DFT results

r2SCAN+U gives MnO6SbV (space group Pbcn, #60) (at 600 K) a median speed of the phonons responsible for heat conduction along the easiest heat-flow direction of 3.0 km/s and a median phonon scattering time for heat-carrying modes in the direction of best heat conduction of 4.1 ps.